{"formula": "C3H4LiN7O", "sg": "P-1", "xc": "r²SCAN+rVV10", "molar heat capacity at constant volume at 50 K [J/(mol K)]": 32, "molar heat capacity at constant volume at 100 K [J/(mol K)]": 70, "molar heat capacity at constant volume at 200 K [J/(mol K)]": 122, "molar heat capacity at constant volume at 298 K [J/(mol K)]": 166, "molar heat capacity at constant volume at 600 K [J/(mol K)]": 269, "molar heat capacity at constant volume at 1000 K [J/(mol K)]": 330}